Calculated properties

When ordered ScHf0.5Zr2.5 (space group I4mm) is calculated with DFT (r2SCAN), the shortest Zr–Zr distance is 2.97 Å, the Hf–Zr nearest-neighbor distance is 3.16 Å and the Sc–Zr nearest-neighbor distance is 3.16 Å.